formula & symmetry & theory & remark & result \\
\hline
hexagonal Hf5 Si3 & P6$_{3}$/mcm & PBEsol & - & total magnetic moment per formula unit 0.00 μB \\
tetragonal Ag1 Co1 Hf4 & P4/mmm & r2SCAN & the magnetic order is undecided & net magnetic moment 0.00 μB/formula unit \\
BaPdSe & Cmcm & r2SCAN & - & net moment per formula unit 0.00 μB \\
rhombohedral Co3 Fe3 Pt2 & R$\bar{3}$m & HSE06 & - & total spin moment 16.81 μB per formula unit \\
triclinic Bi3 Pt4 Sb5 & P1 & r2SCAN & - & net magnetic moment per formula unit 0.00 μB \\
cubic I1 O1 Rb3 & Pm$\bar{3}$m & r2SCAN+rVV10 & - & total spin moment 0.00 μB/formula unit \\
rhombohedral Cu4 O9 Y4 & R3m & r2SCAN & the magnetic order is undecided & magnetic moment 2.00 μB per formula unit \\
CoPt7Si2 & I4/mmm & MS0 & another spin order may be lower & net magnetic moment 2.65 μB/formula unit \\
hexagonal C2 F1 K1 O6 Pb2 & P6$_{3}$/mmc & HSE06+D3 & - & total magnetic moment 0.00 μB/formula unit \\
orthorhombic Mo1 O4 P1 & Cmcm & HSE06 & - & net moment per formula unit 0.00 μB \\
Li3B2O4F & C2/c & r2SCAN & - & magnetic moment 0.00 μB/formula unit \\
tetragonal Gd2 In1 La1 & P4/mmm & r2SCAN & not the ground state & total spin moment 15.25 μB per formula unit \\